Simulation summary

formula, symmetry, theory, result
RhRuBaP2, "I-4m2, #119", PET-MAD-S 1.6 (machine-learned potential), conventional cell volume (10 atoms) 200.3 Å³
Ca4Mg7Zn, Amm2, LDA, volume of the unit cell 599.1 Å³; number of atoms in the cell 24; volume per atom 24.96 Å³
CuCo, "P4/mmm, #123", MEAM (force field), unit-cell volume 23.30 Å³; number of formula units Z 1
InCuSiSe4, "I-4, #82", LDA, unit cell volume (14 atoms) 328.6 Å³
TiHf2Si2, "P4/mbm, #127", HISS, conventional cell volume (Z = 2) 169.6 Å³
NbAgF6, "P42/mcm, #132", r²SCAN, volume of the conventional unit cell (16 atoms) 233.8 Å³
MnFe11Pt4Pd2Ni2, I4mm, GGA-PBEsol, unit cell volume (40 atoms) 496.0 Å³
Cd2OTe, "I-42d, #122", r2SCAN+rVV10, volume of the unit cell 374.7 Å³; number of formula units Z 4; volume per atom 23.42 Å³
CdK2SiS3Te, "Cm, #8", HSE06, unit-cell volume 463.9 Å³; number of atoms in the cell 16
NiF3, "C2/c, #15", r2SCAN+U, volume of the conventional unit cell 170.7 Å³; number of formula units Z 4
ordered Ga0.75Al0.25Sb, "Pm, #6", PET-OMat-S+D3(BJ) (machine-learned potential), unit cell volume 231.5 Å³; number of atoms in the cell 8
YInSc2N4, "P2/m, #10", LDA, volume of the conventional unit cell 96.14 Å³; number of atoms in the cell 8; volume per atom 12.02 Å³